Simulation summary

trigonal WNb3S4Se2Te2 (P3m1, trigonal) / PBEsol+DMFT / Sommerfeld coefficient: 37.37 mJ/(mol K²)
tetragonal Ta5Nb2 (I4/mmm, tetragonal), (001) slab, 11.5 Å thick film / PBEsol+DMFT / Sommerfeld coefficient: 20.216 mJ/(mol K²)
TaFe (Pm-3m), (110) surface, 4.3 Å film / PBEsol+DMFT / Sommerfeld coefficient: 5.078 mJ/(mol K²)
tetragonal ordered Co2Ge0.5Si0.5 (P4/mmm, tetragonal), at the lattice parameters of Pt4GeSi / PBEsol+DMFT / Sommerfeld coefficient: 34.44 mJ/(mol K²)
trigonal TiZrV2N4 (P3m1, trigonal) / PBEsol+DMFT / Sommerfeld coefficient: 15.200 mJ/(mol K²)
rutile MoO2 (P42/mnm), (110) surface, 6.9 Å film / PBEsol+DMFT / Sommerfeld coefficient: 5.031 mJ/(mol K²)
cubic WRuCo4 (F-43m, cubic) / PBEsol+DMFT / Sommerfeld coefficient: 63.66 mJ/(mol K²)
orthorhombic ordered W0.5Mo0.5O2 (Cmmm, orthorhombic), ε = -2.25% along [001], all other strain components zero / PBEsol+DMFT / Sommerfeld coefficient: 2.190 mJ/(mol K²)